Simulation summary

When BiCrAsO6 (space group C2) is calculated with r2SCAN+U, the formation enthalpy is -1.7 eV per atom. When Mg8Ag6AlGa (space group #139) is calculated with r2SCAN+SOC, the electronic density of states near the Fermi level (within about 0.4 eV) is 0.282 states/eV per atom.